DFT results

With r2SCAN+rVV10, we obtain for KMnAs in #129 an average Bader charge of K of 0.73 e, an average Bader charge of Mn of 0.79 e and an average Bader charge of As of -1.53 e.
With DFT (r2SCAN), we obtain for ScIrPdZn in #216 an average Bader charge of Sc of 1.62 e, an average Bader charge of Ir of -1.33 e, an average Bader charge of Pd of -0.67 e and an average Bader charge of Zn of 0.38 e.
With DFT (r2SCAN), we obtain for La2ReOs2B5 in C2 an average Bader charge of La of 1.52 e, an average Bader charge of Re of -0.04 e, an average Bader charge of Os of -0.51 e and an average Bader charge of B of -0.40 e.
With r2SCAN+rVV10, we obtain for C<sub>34</sub>H<sub>30</sub>N<sub>4</sub>O<sub>12</sub> in #2 an average Bader charge of C of 0.32 e, an average Bader charge of H of 0.31 e, an average Bader charge of O of -1.25 e and an average Bader charge of N of -1.30 e.
Calculations on Mn<sub>2</sub>CoSi in #139 with DFT (r2SCAN) yield an average Bader charge of Mn of 0.28 e, an average Bader charge of Co of -0.39 e and an average Bader charge of Si of -0.17 e.
Calculations on ScTiZn<sub>6</sub> in #187 with DFT (r2SCAN) yield an average Bader charge of Sc of 1.45 e, an average Bader charge of Ti of 1.25 e and an average Bader charge of Zn of -0.45 e.
Calculations on C<sub>22</sub>H<sub>30</sub>NiS<sub>4</sub> in #2 with r2SCAN+rVV10 yield an average Bader charge of Ni of 0.52 e, an average Bader charge of C of -0.05 e, an average Bader charge of H of 0.05 e and an average Bader charge of S of -0.21 e.
Calculations on C<sub>6</sub>H<sub>15</sub>BrN<sub>2</sub>O<sub>4</sub> in #4 with r2SCAN+rVV10 yield an average Bader charge of C of 0.67 e, an average Bader charge of H of 0.27 e, an average Bader charge of O of -1.27 e, an average Bader charge of N of -1.13 e and an average Bader charge of Br of -0.72 e.
Calculations on Gd<sub>2</sub>YMg<sub>3</sub>Rh<sub>2</sub>Pd in #38 with DFT (r2SCAN) yield an average Bader charge of Gd of 1.35 e, an average Bader charge of Y of 1.57 e, an average Bader charge of Mg of 1.37 e, an average Bader charge of Rh of -2.63 e and an average Bader charge of Pd of -3.12 e.
Calculations on Pd<sub>5</sub>InAl<sub>2</sub> in #139 with DFT (r2SCAN) yield an average Bader charge of Pd of -0.95 e, an average Bader charge of In of 0.75 e and an average Bader charge of Al of 1.99 e.
With r2SCAN+rVV10, we obtain for C<sub>22</sub>H<sub>24</sub>O<sub>4</sub>S<sub>2</sub> in #2 an average Bader charge of C of 0.15 e, an average Bader charge of H of 0.06 e, an average Bader charge of O of -1.19 e and an average Bader charge of S of -0.01 e.
With DFT (r2SCAN), we obtain for ZrTaPd<sub>14</sub> in #123 an average Bader charge of Zr of 1.83 e, an average Bader charge of Ta of 1.67 e and an average Bader charge of Pd of -0.25 e.
With r2SCAN+U, we obtain for TiV2O4 in Fd-3m an average Bader charge of Ti of 2.24 e, an average Bader charge of V of 1.56 e and an average Bader charge of O of -1.34 e.
With DFT (r2SCAN), we obtain for BaYPt in #129 an average Bader charge of Ba of 0.98 e, an average Bader charge of Y of 1.50 e and an average Bader charge of Pt of -2.48 e.
With r2SCAN+rVV10, we obtain for InBi in #129 an average Bader charge of In of 0.25 e and an average Bader charge of Bi of -0.25 e.
Calculations on CsAcSe<sub>2</sub> in #166 with r2SCAN+rVV10 yield an average Bader charge of Cs of 0.78 e, an average Bader charge of Ac of 2.01 e and an average Bader charge of Se of -1.39 e.
With r2SCAN+rVV10, we obtain for Nd<sub>7</sub>NiBr<sub>12</sub> in #148 an average Bader charge of Nd of 1.63 e, an average Bader charge of Ni of -2.48 e and an average Bader charge of Br of -0.75 e.
Calculations on Ba3Pd2Bi4 in C2/m with r2SCAN+rVV10 yield an average Bader charge of Ba of 1.29 e, an average Bader charge of Pd of -0.74 e and an average Bader charge of Bi of -0.60 e.
Calculations on Sr2Pt4AuSi3 in P-4m2 with DFT (r2SCAN) yield an average Bader charge of Sr of 1.44 e, an average Bader charge of Pt of -1.25 e, an average Bader charge of Au of -0.40 e and an average Bader charge of Si of 0.85 e.
With r2SCAN+rVV10, we obtain for PdHfSe<sub>2</sub> in #14 an average Bader charge of Pd of -0.39 e, an average Bader charge of Hf of 1.95 e and an average Bader charge of Se of -0.78 e.
With DFT (r2SCAN), we obtain for V<sub>8</sub>Sn in #139 an average Bader charge of V of 0.12 e and an average Bader charge of Sn of -0.96 e.
With r2SCAN+rVV10, we obtain for Cs3As2Br6Cl3 in P-3m1 an average Bader charge of Cs of 0.86 e, an average Bader charge of As of 1.14 e, an average Bader charge of Br of -0.48 e and an average Bader charge of Cl of -0.65 e.
With DFT (r2SCAN), we obtain for Zr<sub>3</sub>NiCu<sub>2</sub> in #65 an average Bader charge of Zr of 1.27 e, an average Bader charge of Ni of -1.49 e and an average Bader charge of Cu of -1.16 e.
With DFT (r2SCAN), we obtain for RbHg3F9 in P6/mmm an average Bader charge of Rb of 0.96 e, an average Bader charge of Hg of 1.56 e and an average Bader charge of F of -0.63 e.
Calculations on SrPt<sub>2</sub>Al<sub>3</sub> in #12 with DFT (r2SCAN) yield an average Bader charge of Sr of 1.39 e, an average Bader charge of Pt of -3.36 e and an average Bader charge of Al of 1.78 e.
With r2SCAN+rVV10, we obtain for C<sub>8</sub>H<sub>8</sub>Br<sub>2</sub>N<sub>2</sub>OSTe in #2 an average Bader charge of Br of -0.07 e.
Calculations on VNi15Sb4 in P4/mmm with DFT (r2SCAN) yield an average Bader charge of V of 1.15 e, an average Bader charge of Ni of -0.15 e and an average Bader charge of Sb of 0.29 e.
Calculations on NaTl3Te2 in C2/m with r2SCAN+rVV10 yield an average Bader charge of Na of 0.83 e, an average Bader charge of Tl of 0.35 e and an average Bader charge of Te of -0.94 e.
Calculations on LiCa<sub>4</sub>Ag<sub>3</sub> in #25 with DFT (r2SCAN) yield an average Bader charge of Li of 0.82 e, an average Bader charge of Ca of 1.28 e and an average Bader charge of Ag of -1.88 e.
Calculations on Sc<sub>2</sub>Ir<sub>2</sub>Ga<sub>3</sub>Ge in #8 with DFT (r2SCAN) yield an average Bader charge of Sc of 1.63 e, an average Bader charge of Ir of -1.67 e, an average Bader charge of Ga of 0.09 e and an average Bader charge of Ge of -0.18 e.
Calculations on Hf<sub>3</sub>Fe<sub>2</sub>Pd in #123 with DFT (r2SCAN) yield an average Bader charge of Hf of 1.33 e, an average Bader charge of Fe of -1.28 e and an average Bader charge of Pd of -1.44 e.
With DFT (r2SCAN), we obtain for YCoZn in Amm2 an average Bader charge of Y of 1.53 e, an average Bader charge of Co of -1.03 e and an average Bader charge of Zn of -0.50 e.